Crystal, Theory, Remark, Allen-Feldman thermal conductivity (600 K) [W/(m K)]
a-(SnO2)0.713(In2O3)0.149(ZnO)0.138, r2SCAN+rVV10, a learned potential made the glass; this method failed its lab check; its conductivities tend to be low, 0.900